Calculated properties

Q: What does r²SCAN give for PbGeTeO6 (P312)?
A: The cell volume V (Z = 1) is 123.5 Å³ and the volume per atom is 13.73 Å³.

Q: What does vdW-DF3-opt2 give for Y2PtPd (No. 225)?
A: The cell volume V is 334.3 Å³ and the number of atoms in the cell is 16.

Q: What does B3LYP give for anatase (TiO2)?
A: The cell volume V (Z = 4) is 138.7 Å³.

Task: estimate the r²SCAN result for IrO2 (P42/mnm).
Answer: cell volume V 64.56 Å³ and number of formula units Z 2